Calculated properties

* Al2SiTe (110) (space group I-42d, No. 122): the study of adsorption in HSE06 (starting from r2SCAN+rVV10's structures) DFT-HSE06 adsorption energy of atomic hydrogen -0.13 eV